LaHf (Pm-3m, #221) by r2SCAN+SOC -> unit-cell volume 55.95 Å³, number of atoms in the cell 2
C3H3N3S3 (P-1, #2) by HSE06+D3(BJ) -> unit cell volume (Z = 4) 640.8 Å³
Y4AsO4Cl (P2/m, #10) by PBE -> volume of the unit cell 174.3 Å³, number of formula units Z 1
alpha-Ga2O3 by LDA -> unit cell volume (hexagonal axes) 287.6 Å³, number of formula units Z 6
HfRuGe (P-6m2, #187) by r2SCAN -> volume of the unit cell (3 atoms) 49.54 Å³, volume per atom 16.51 Å³
LaCu3O4 (Pm-3n, #223) by r2SCAN+U -> cell volume 191.4 Å³, number of formula units Z 2
H3PO4 (P21/c) by LDA -> conventional cell volume 291.8 Å³, number of atoms in the cell 32
ZrCoGe (P4/nmm, #129) by MACE-MPA-0 (machine-learned potential) -> volume of the conventional unit cell (6 atoms) 95.14 Å³, volume per atom 15.86 Å³
ordered LaSe1.75S0.25 (P1, #1) by r2SCAN -> unit cell volume (12 atoms) 311.4 Å³
Zr2HfN3 (P-3m1, #164) by rev-vdW-DF2 -> volume of the unit cell (6 atoms) 70.91 Å³
ordered Ga0.25In0.75N (Pmm2, #25) by WC -> volume of the unit cell (8 atoms) 114.2 Å³
NaScZr2N4 (R-3m, #166) by r2SCAN -> volume of the conventional unit cell (hexagonal axes) 301.0 Å³, number of atoms in the cell 24, volume per atom 12.54 Å³